Simulation summary

We ran r²SCAN on Hf₂Ir (I4/mcm) and found that its energy of formation is -0.76 eV per atom.
When CuTe₂Br (P2₁/c) is calculated with r2SCAN+rVV10, the density-of-states mass of the electrons is 0.78 mₑ, the electron mass in the lightest direction is 0.54 mₑ, the electron mass in the heaviest direction is 1.87 mₑ, the electrons' distance to the next band at their edge is 0.63 eV, the density-of-states mass of the holes is 3.90 mₑ and the hole mass in the lightest direction is 1.18 mₑ.
We ran HSE on Cs₃LuCl₆ (P2₁/c) and found that its calculated least direct gap is 6.62 eV.
We ran MS2 on CsAu₃Te₂ (P3̄m1) (remark: doubtful: it includes the strain energy of another functional's geometry) and found that its energy of formation is -0.31 eV per atom.
When UScCoIr5 (P4/mmm) is calculated with GGA-PBE, the net moment is 0.00 μB per atom.
When La₂NBr₂Cl (Ibam) is calculated with HSE, the calculated band gap is 4.21 eV.
When CoAl₂(101̄0) (P3̄m1) (7.1 Å film) is calculated with GGA-PBE, the surface energy is 1.16 J/m².
When PbV₂Cl₆ (R3) is calculated with HSE, the calculated least direct gap is 3.24 eV.
We ran r²SCAN on Hf₃Ni₂IrAl₃ (P6̄2m) and found that its energy of formation is -0.79 eV per atom.
We ran r²SCAN on K₄Na₄O(O₂)₃ (P6̄m2) and found that its net moment is 0.00 μB per atom.
We ran r²SCAN on Li₃Be₂V₂F₁₃ (P312) (remark: the magnetic order is undecided) and found that its largest atomic moment is 1.52 μB, its magnetisation is 0.19 T and its lead of parallel spins over the best other order is 0.0 meV per magnetic atom.
When KHg(CN)₂I (Cmcm) is calculated with r2SCAN+rVV10, the volume is 23.9 Å³ per atom.